We ran DFT (r2SCAN) on delta′-Ti2N in #141 (+1% (001) biaxial strain) and found that its strain normal to the (001) plane is -0.596 %.

We ran DFT (r2SCAN) on tetragonal Ca5Se4Te in #87 (-3% (001) biaxial strain) and found that its strain normal to the (001) plane is 1.062 %.

When tetragonal Tl2SeCl4Br2 in #139 (-3% (001) biaxial strain) is calculated with hybrid DFT (HSE06), the strain normal to the (001) plane is 2.689 %.

We ran DFT-PBEsol on tetragonal manganese cobalt gallium silicide Mn4Co2GaSi in #115 (-1.2% (001) biaxial strain) (remark: doubtful) and found that its strain normal to the (001) plane is 1.461 %.